Formula	Space group	Method	Result
Zr$_{4}$Co$_{3}$Rh intermetallic	R$\bar{3}$m	r2SCAN	NN Zr–Co separation 2.75 Å; NN Zr–Rh separation 2.81 Å
LiInAs (lithium indium arsenide)	P$\bar{3}$m1	r2SCAN	NN Li–As separation 2.63 Å; NN In–As separation 2.73 Å
SrMg$_{2}$V$_{2}$O$_{8}$ (strontium magnesium vanadium oxide)	I4$_{1}$cd	r2SCAN	NN V–O separation 1.68 Å; NN Mg–O separation 2.03 Å; NN Sr–O separation 2.62 Å
NaTlCaO$_{3}$ (sodium thallium calcium oxide)	P2$_{1}$/m	r2SCAN	NN Tl–O separation 2.20 Å; NN Ca–O separation 2.28 Å; NN Na–O separation 2.43 Å
Fe$_{6}$Rh$_{3}$N (iron rhodium nitride)	R$\bar{3}$m	r2SCAN	NN Fe–N separation 1.93 Å; NN Fe–Rh separation 2.62 Å
Cs2Ce2US6	C2/m, #12	r²SCAN+rVV10	NN U–S separation 2.72 Å; NN Ce–S separation 2.85 Å; NN Cs–S separation 3.52 Å
LaAuGa intermetallic	C2/m	r2SCAN	smallest gallium–gallium separation d$_{min}$ 2.53 Å; NN Au–Ga separation 2.65 Å; NN La–Au separation 3.17 Å
NiRu$_{3}$Al$_{4}$ intermetallic	Pmmm	r2SCAN	NN Ru–Al separation 2.49 Å; NN Ni–Al separation 2.56 Å
YTiP (yttrium titanium phosphide)	Pnma	r2SCAN	NN Ti–P separation 2.62 Å; NN Y–P separation 2.89 Å
CsNpF5	C2/c	r2SCAN	NN Np–F separation 2.11 Å; NN Cs–F separation 2.94 Å
NiSeS	P2$_{1}$3	r2SCAN	NN Se–S separation 2.23 Å; NN Ni–S separation 2.41 Å
Ga$_{5}$As$_{3}$Se$_{3}$	Pmm2	r²SCAN+rVV10	NN Ga–Se separation 2.34 Å; NN Ga–As separation 2.43 Å